DFT results

crystal & space group & functional & remark & result \\
\hline
Hg2SnCl6 & C2/m & r2SCAN+rVV10 & - & cell volume (Z = 2) 478.8 Å³ \\
Fe-Ni compound FeNi$_{5}$ & P-6m2 & PBEsol & - & cell volume 63.05 Å³; number of atoms in the cell 6 \\
TlSrBr$_{3}$ (thallium strontium bromide) & R3c & PBEsol & - & cell volume (hexagonal axes) 1131 Å³; number of formula units Z 6 \\
wurtzite MgTe & - & r2SCAN & - & cell volume 134.9 Å³; number of atoms in the cell 4 \\
KAlTe$_{2}$ (potassium aluminum telluride) & C2/c & r2SCAN+rVV10 & - & cell volume (Z = 16) 2248 Å³; volume per atom 35.13 Å³ \\
La2Ir2RhHg & C2/m & PET-MAD-S 1.6 (machine-learned potential) & - & cell volume 242.0 Å³; number of atoms in the cell 12 \\
Tb3As2S & C2/m & r2SCAN+rVV10 & - & cell volume (24 atoms) 561.4 Å³ \\
Hf-Ti-Ni-Sn compound HfTi$_{3}$Ni$_{4}$Sn$_{4}$ & P-43m & PBEsol & - & cell volume (12 atoms) 206.9 Å³; volume per atom 17.24 Å³ \\
Ru-Ir compound RuIr & P4/mmm & LDA & - & cell volume 26.92 Å³; number of formula units Z 1; volume per atom 13.46 Å³ \\
C$_{5}$H$_{2}$NBrCl$_{4}$ & P1 & r2SCAN+D4 & - & cell volume 239.3 Å³; number of formula units Z 1 \\
Cr$_{2}$ZrO$_{8}$ (chromium zirconium oxide) & Pmn2$_{1}$ & r2SCAN & - & cell volume 381.5 Å³; number of formula units Z 2 \\
Tl-In compound TlIn & Imma & MACE-MPA-0 (machine-learned potential) & - & cell volume (Z = 8) 469.6 Å³ \\
Lu$_{3}$ScH$_{4}$O$_{4}$Se$_{4}$ & Cm & HSE06 & - & cell volume 500.8 Å³; number of atoms in the cell 32; volume per atom 15.65 Å³ \\
Mn$_{4}$SeTe$_{3}$ & P4mm & rev-vdW-DF2 & - & cell volume (8 atoms) 199.0 Å³ \\
GaBP$_{2}$ & P3m1 & PBEsol & - & cell volume (4 atoms) 62.20 Å³; volume per atom 15.55 Å³ \\
Sr-Mg-Cu-Ga compound SrMgCuGa$_{2}$ & Imm2 & r2SCAN & - & cell volume 209.3 Å³; number of atoms in the cell 10; volume per atom 20.93 Å³ \\
InGa$_{3}$O$_{6}$ (indium gallium oxide) & Cm & HSE06 & - & cell volume (20 atoms) 235.4 Å³; volume per atom 11.77 Å³ \\
CdAlSbTe & Pmn21 & r2SCAN & - & cell volume (8 atoms) 256.1 Å³; volume per atom 32.01 Å³ \\
GeAs & I4mm & HSE06 & - & cell volume (Z = 2) 80.63 Å³ \\
Hf$_{2}$O$_{3}$Se & P2$_{1}$ & r2SCAN+rVV10 & - & cell volume (Z = 2) 174.4 Å³; volume per atom 14.53 Å³ \\
CdHg$_{3}$MgSe$_{5}$ (cadmium mercury magnesium selenide) & Imm2 & PET-MAD-S 1.6 (machine-learned potential) & - & cell volume (20 atoms) 577.6 Å³ \\
Hf$_{2}$InC MAX phase & P6$_{3}$/mmc & r2SCAN+rVV10 & - & cell volume (8 atoms) 139.3 Å³ \\
Zr-V-Mn compound ZrV$_{6}$Mn$_{2}$ & C2/m & r2SCAN & - & cell volume (18 atoms) 242.8 Å³; volume per atom 13.49 Å³ \\
Zr3CuAs & Cmcm & HSEsol & doubtful: it relaxed to a cell whose proportions differ from the given one's by over 8% & cell volume (20 atoms) 399.3 Å³ \\
Cs$_{2}$RbWF$_{6}$ (cesium rubidium tungsten fluoride) & Fm-3m & PET-MAD-S 1.6 (machine-learned potential) & - & cell volume (40 atoms) 820.3 Å³ \\
PbHg$_{3}$Te$_{4}$ (lead mercury telluride) & R3m & HSE06 & - & cell volume (hexagonal axes, 24 atoms) 917.5 Å³ \\
SrPdF6 & Fm-3m & mBEEF & - & cell volume 639.9 Å³; number of formula units Z 4 \\
Cs$_{3}$InBr$_{4}$ (cesium indium bromide) & I4/mmm & LDA & - & cell volume (Z = 2) 632.5 Å³ \\
Hf5Ge2Si2 & Cmce & r2SCAN & - & cell volume 666.0 Å³; number of atoms in the cell 36 \\
Cu-Ta-W compound CuTa$_{4}$W$_{5}$ & P4/mmm & PET-OMAD-S (machine-learned potential) & - & cell volume 159.6 Å³; number of atoms in the cell 10 \\
RuBrCl$_{2}$ & Ama2 & r2SCAN+rVV10 & - & cell volume 377.3 Å³; number of atoms in the cell 16; volume per atom 23.58 Å³ \\
Zn$_{5}$Se$_{3}$STe & Cm & r2SCAN & - & cell volume 462.7 Å³; number of formula units Z 2; volume per atom 23.14 Å³ \\